Computed values

Calculations on trigonal PbMgGeCl6 (P-31c) with r2SCAN+rVV10 yield a highest NQR line (Cl) of 8.55 MHz.
Calculations on Ba2BiAlO6 (Fm-3m) with DFT (r2SCAN) yield a highest NQR line (O) of 2.22 MHz.
With DFT (r2SCAN), we obtain for trigonal YMgPt2Al2 (P-3m1) a highest NQR line (Al) of 3.36 MHz.
Calculations on C16H16HgN2O8S2 (P-1) with r2SCAN+rVV10 yield a highest NQR line (N) of 0.124 MHz, a field gradient Vzz (S) of -14.6 ×10²¹ V/m² and a field gradient's asymmetry (S) of 0.93.